Computed values

tetragonal Hf3Al2(1 0 3) surface (space group P42/mnm, No. 136) / DFT (r2SCAN) / work function 3.83 eV
TaNb2C2 (space group C2/c), (10-1) surface / DFT (r2SCAN) / work function 4.05 eV
Fe5Si3 (space group P63/mcm), (10-10) surface, ending in Si over Fe / DFT (r2SCAN) / work function 4.88 eV
Ta2Nb2CN (space group P3m1), (11-20) surface, 6.2 Å film / r2SCAN+rVV10 / work function 3.57 eV
half-Heusler MnNiSb(1 1 1) surface, terminated by Mn over Ni / DFT (r2SCAN) / work function 3.68 eV
cubic Ba3MgO(1 0 0) surface (space group Pm-3m, No. 221), terminated by BaMg over Ba2O / r2SCAN+rVV10 / work function 2.57 eV
hexagonal GdCuGe(0001) surface (space group P63/mmc, No. 194), terminated by Gd over CuGe / DFT (r2SCAN) / work function 3.26 eV
cubic Fe2CrSi(1 0 0) surface (space group Fm-3m, No. 225), terminated by CrSi over 2 Fe / DFT (r2SCAN) / work function 3.73 eV
rhombohedral Lu2Fe3Al(01-15) surface (space group R-3m, No. 166) / DFT (r2SCAN) / work function 3.58 eV
tetragonal BaIr2As2(1 0 1) surface (space group I4/mmm, No. 139), 15.4 Å thick film / DFT-PBEsol / work function 3.90 eV
Sr3Fe2O7 (space group I4/mmm), (101) surface, ending in half a plane of O over FeO, O and Sr / DFT (r2SCAN) / work function 4.63 eV
trigonal SrAl2Ge2(10-11) surface (space group P-3m1, No. 164), terminated by Al over Ge / DFT (r2SCAN) / work function 3.38 eV
tetragonal RuRh3(1 0 0) surface (space group I4/mmm, No. 139), 5.7 Å thick film / r2SCAN-L / work function 4.84 eV
Ti2NbSn (space group Fm-3m), (111) surface / DFT-PBEsol / work function 4.17 eV
Bi3IrO7 (space group Cmcm), (110) surface, ending in half a plane of Bi over Bi / DFT (r2SCAN) / work function 4.10 eV
HfCrP, (001) surface slab, thickness ≈ 8 Å, Fe substituted for the outermost Hf / DFT-PBEsol (remark: doubtful) / work function 4.53 eV
orthorhombic Ba2Si5N8(0 0 1) surface (space group Pmn21, No. 31), terminated by Si over BaN2 / DFT (r2SCAN) / work function 2.90 eV
hexagonal Al5O8(10-10) surface (space group P63mc, No. 186), terminated by a half-occupied layer of O over O / DFT (r2SCAN) / work function 7.17 eV
Hf2ZrPtAu2Al3 (space group Amm2), (102) surface, ending in 2 Au over 2 Hf / DFT (r2SCAN) / work function 4.21 eV
orthorhombic Ru4Ni(0 0 1) surface (space group Immm, No. 71), 13.1 Å thick film / SOGGA / work function 4.50 eV
Ga2PAs, (0001) surface slab, with a thickness of about 13 Å / DFT (LDA) / work function 4.23 eV
cubic InHf4S8(2 1 0) surface (space group F-43m, No. 216) / DFT (r2SCAN) / work function 3.91 eV
hexagonal Sm5ZrN6(10-18) surface (space group P63/mmc, No. 194) / DFT (r2SCAN) / work function 2.90 eV
rhombohedral V3Cr3Ga2(11-20) surface (space group R32, No. 155), terminated by V over Cr / DFT (r2SCAN) / work function 3.70 eV